Calculated properties

Hf5NbC6 in P-3m1 | r²SCAN | calculated VBM–CBM gap: 0.0 eV
AgCuSnTe3 in P21/m | r2SCAN+rVV10 | ωp: 3.63 eV | root-mean-square Fermi velocity: 5.29 ×10⁵ m/s | resistivity–mean free path product (ρλ): 21.6 ×10⁻¹⁶ Ω m² | smallest principal plasma frequency: 2.91 eV | largest intraband plasma frequency: 3.99 eV | ρ0λ along the best axis: 18.0 ×10⁻¹⁶ Ω m²